First-principles data

LiIrSe2 (P-3m1, trigonal)
functional: DFT-PBEsol
remark: doubtful
mean electronic dielectric constant ε∞: 16.65
average lattice thermal conductivity at room temperature: 10.65 W/(m·K)
κL (⊥ c, 300 K): 15.07 W/(m·K)
lattice thermal conductivity κL along c at room temperature: 1.818 W/(m·K)
mean κ_lat of the monoisotopic crystal at room temperature: 10.86 W/(m·K)
direction-averaged n(0): 4.081

Na3Fe2Cl8 (C2/m)
functional: r²SCAN+U+rVV10
shortest Fe–Cl distance: 2.25 angstrom
shortest Na–Cl distance: 2.75 angstrom

GeAt2 (P-3m1, trigonal)
functional: r²SCAN+rVV10 shifted to the HSE06 gap
calculated onset energy in excess of the band gap Eg: 0.29 eV
direct optical absorption onset E_onset at 10 μm⁻¹: 2.50 eV
α at 589 nm (direct transitions only): 1.3 per μm
limiting efficiency of a 0.5-micrometre-thick solar cell based on the direct absorption spectrum: 20.6 %

HfZr2Ni2Pd2Sb4 (Pm, monoclinic)
functional: DFT-r2SCAN
elastic constant C44: 46.0 GPa
elastic constant C66: 46.7 GPa
elastic constant C46: -2.7 GPa

Ca3ZnAl3In2 (P-62m)
functional: DFT-PBEsol
electron-phonon resistivity at 300 K: 28.0 μΩ-cm

VSnNbS6 (R3, rhombohedral)
functional: rev-vdW-DF2
average volume per atom: 20.6 Å³ per atom

Sc2HfTiP4 (P2/m, monoclinic)
functional: DFT-r2SCAN
remark: metallic, and in good metals electrons carry most of the heat
bulk-to-shear modulus ratio: 1.52
longitudinal elastic wave velocity (vl): 6.65 km s⁻¹
transverse sound velocity: 3.93 km s⁻¹
Debye sound velocity vD: 4.36 km s⁻¹
Debye temperature θD: 498 K
κL,min: 1.2 W/(m·K)

Y3SeS2 (P-3m1, trigonal)
functional: DFT-r2SCAN
unit cell dimension a: 3.963 angstrom
lattice constant c: 9.712 angstrom
crystallographic density Dx: 5.152 g/cm³
average distance from each atom to its closest neighbor: 2.774 angstrom

Cs3Mn2O4 (P21/c, monoclinic)
functional: r²SCAN+U
ΔE to next VB (same spin): 0.00 eV

HfGeO4 (Pmn21, orthorhombic)
functional: DFT-HSE06
calculated band gap: 3.96 eV

AuAgSn4 (R-3m, rhombohedral)
functional: DFT-r2SCAN
remark: doubtful: the cells may differ in a second way, such as a distortion that only some of them made, so their differences needn't come from the stated change
energy difference ΔE with respect to the P4/mmm ordered configuration: -4.242 meV/atom

Sc4CTe2Se (P2/m)
functional: DFT-r2SCAN
reflectance at 450 nm: 32 %
reflectance at 550 nm: 31 %
reflectance at 633 nm: 29 %
reflectance at 650 nm: 29 %

Cu4CdZnSn2S8 (P-42m), Cu migration by the vacancy mechanism, charge: 1, path: the easiest
functional: r²SCAN on a learned potential's paths
migration barrier: 1.09 eV

CrNiP (P-62m, hexagonal), neutral Ni_Cr defect, supercell size: 27 atoms
functional: PBEsol+DMFT
largest long-lived d-shell local moment in the paramagnetic state: 1.426 μB
highest instantaneous on-site magnetic moment of the d electrons: 2.419 μB

NaErTi2O6 (Pmn21, orthorhombic)
functional: DFT-HSE06
remark: 4f levels left out
calculated band gap: 4.10 eV

AlSnSbO6 (P-31c, trigonal), Si_Sb defect
functional: DFT-HSE06
(-/0) thermodynamic transition level above the valence band edge: 1.23 eV
(-/0) thermodynamic transition level below the conduction band edge: 2.33 eV